Simulation summary

| Formula | Space group | Method | Result |
|---|---|---|---|
| BiSbV2O8 | Pnc2 | HSE06 | volume of the unit cell 321.3 Å³; number of formula units Z 2; volume per atom 13.39 Å³ |
| cubic perovskite lead zirconate | - | MACE-MPA-0+D3(BJ) (machine-learned potential) | volume of the unit cell (5 atoms) 73.29 Å³; volume per atom 14.66 Å³ |
| Al1 Ga1 N1 P1 | Pmm2 | PBE | volume of the unit cell 62.07 Å³; number of atoms in the cell 4; volume per atom 15.52 Å³ |
| Sr4Pt3Si5 | P-6m2 | r2SCAN | volume of the unit cell (Z = 1) 278.0 Å³; volume per atom 23.17 Å³ |
| Al1 Co1 O3 | Pm-3m | SevenNet-l3i5 (machine-learned potential) | volume of the unit cell 47.61 Å³; number of formula units Z 1; volume per atom 9.522 Å³ |
| lead titanate | Amm2 | LDA | volume of the unit cell (Z = 2) 119.3 Å³ |
| As4 Ga3 In2 P1 | R3m | PET-MAD-S 1.6+D3(BJ) (machine-learned potential) | volume of the unit cell (hexagonal axes) 724.6 Å³; number of formula units Z 3 |
| Cr1 Li2 O3 | Cc | PBE | volume of the unit cell 200.9 Å³; number of formula units Z 4; volume per atom 8.373 Å³ |